Computed values

Formula  Space group  Theory  Highest phonon frequency ω_max [cm-1]  Highest LO phonon frequency at Γ [cm-1]  Mean phonon frequency [cm-1]  Debye temperature from the mean lattice vibrational frequency [K]  Largest gap in the phonon spectrum [cm-1]  Energy of zero-point lattice vibrations [meV/atom]
AgHgAsS3  Cc  r²SCAN  372  372  164  315  25  30.5